Calculated properties

compound & symmetry & functional & total spin moment [μB per formula unit] \\
\hline
BaMnP$_{2}$S$_{8}$ & P-3 & N12 & 3.0 \\
AuAsSe & Pnma & r²SCAN+rVV10 & 0.00 \\
Sc$_{2}$MgGe$_{2}$ & P4/mbm & DFT-r2SCAN & 0.00 \\
GdLa$_{2}$Cd$_{2}$As$_{6}$ & C2/m & PBE+U & 0.00 \\